Al3V2Ti4N3 (C2/c) by DFT (r2SCAN) → unit cell volume (48 atoms) 599.5 Å³, volume per atom 12.49 Å³
ZnMg4O5 (C2/m) by DFT (r2SCAN) → unit cell volume 187.6 Å³, number of formula units Z 2